DFT results

Task: estimate the r²SCAN result for Hf2FeNiBi2 (I-42d).
Answer: isochoric specific heat capacity (298 K) 0.160 J/g·K

Q: What does r²SCAN give for LiCuO2 (C2/m)?
A: The isochoric specific heat capacity (298 K) is 0.732 J/g·K.

Task: estimate the r²SCAN result for CaY2Ge4O12 (Cmme).
Answer: isochoric specific heat capacity (298 K) 0.500 J/g·K

Q: What does r2SCAN+rVV10 give for KYS2 (R-3m)?
A: The isochoric specific heat capacity (298 K) is 0.484 J/g·K.

Task: estimate the r2SCAN+rVV10 result for Ba4SrS5 (Immm).
Answer: isochoric specific heat capacity (298 K) 0.300 J/g·K

Q: What does r²SCAN give for monazite-type lanthanum orthoarsenate?
A: The isochoric specific heat capacity (298 K) is 0.404 J/g·K.

Task: estimate the r²SCAN result for kukharenkoite-(La) (Ba2La(CO3)3F).
Answer: isochoric specific heat capacity (298 K) 0.437 J/g·K

Q: What does r2SCAN+U give for BaMnF5 (P2_12_12_1)?
A: The isochoric specific heat capacity (298 K) is 0.522 J/g·K.

Q: What does r²SCAN give for CuZnF4 (C2/c)?
A: The isochoric specific heat capacity (298 K) is 0.622 J/g·K.

Q: What does r2SCAN+rVV10 give for Ag2MgSnSe4 (I-42m)?
A: The isochoric specific heat capacity (298 K) is 0.282 J/g·K.

Q: What does r2SCAN+rVV10 give for Sr2ZnAsP (Cmc2_1)?
A: The isochoric specific heat capacity (298 K) is 0.343 J/g·K.

Q: What does r2SCAN+rVV10 give for Ba5TeS4 (C2/m)?
A: The isochoric specific heat capacity (298 K) is 0.256 J/g·K.

Task: estimate the r2SCAN+rVV10 result for Pt(NO3)2 (platinum dinitrate) (P2_1/c).
Answer: isochoric specific heat capacity (298 K) 0.422 J/g·K

Task: estimate the r²SCAN result for YBi(PO4)2 (I-4m2).
Answer: isochoric specific heat capacity (298 K) 0.415 J/g·K

Q: What does r²SCAN give for sodalite-type Li4Be3(AsO4)3Cl?
A: The isochoric specific heat capacity (298 K) is 0.748 J/g·K.

Task: estimate the r²SCAN result for LiScPdGe (F-43m).
Answer: isochoric specific heat capacity (298 K) 0.389 J/g·K